First-principles data

## AlAuZr (space group P63/mmc, no. 194), under uniaxial strain of -3% in the [11-20] direction
DFT-HSE06 results
electronic DOS in a window of about ±0.2 eV centered on the Fermi energy: 0.317 states/eV per atom
energy relative to the unstrained structure: 11.26 meV per atom
uniaxial stress σ (positive in tension): -6.745 GPa

## Nb7Ta5 (space group Cmmm, no. 65)
DFT-PBEsol results
electronic DOS in a window of about ±0.4 eV centered on the Fermi energy: 1.357 states/eV per atom

## Ti6IrSe2 (space group P-62m)
DFT-r2SCAN results
free-carrier plasma energy without interband screening: 3.16 eV
lowest unscreened intraband plasma energy over electric-field directions: 2.05 eV
energy of the lowest-lying plasmon: 18.87 eV
localized surface plasmon resonance quality factor −ε1/ε2 at 633 nm: 0.15
total solar absorptance of an opaque surface: 39 %
VLT (10 nm film): 20 %

## ScIr2Al (space group Fm-3m), (110) surface
DFT-PBEsol results
vacuum work function: 4.42 eV

## AlPt4Ni3 (space group I4/mmm, no. 139)
DFT-r2SCAN results
(ρλ)_max (worst transport axis): 14.8 ×10⁻¹⁶ Ω m²
transport spin polarization Pt: 33 %

## TixV1−xAl3 (x = 0.75) (space group I4/mmm, no. 139), random-alloy phase
DFT-r2SCAN results
volume per atom: 15.3 Å^3/atom

## geikielite (MgTiO3) (space group R-3), -3.6% uniaxial strain along [1-100]
DFT-r2SCAN results
lowest q = 0 optical phonon frequency ν_opt (minus sign if imaginary): 225.3 cm^-1
average high-frequency dielectric constant: 4.374
long-wavelength refractive index n∞ averaged over polarisation directions: 2.091
experimental value: unstrained MgTiO3 (geikielite (hexagonal), R-3): refractive index = 2.19 (mean index)

## Y4S3O4 (space group Amm2), N substituting for O (site 2 of 3), 1 in 12
DFT (LDA) results
remark: doubtful
net spin magnetic moment per cell: 0.000 μ_B
maximum local spin moment: 0.000 μ_B